DFT results

compound; symmetry; functional; result
cubic SrCoO3; -; PBEsol; "current weighted mean free path at 300 K 8.3 nm; currents spin polarisation towards the majority 47 %"
GeSi3C4; P-4m2; GLLB-SC; calculated band gap 2.5 eV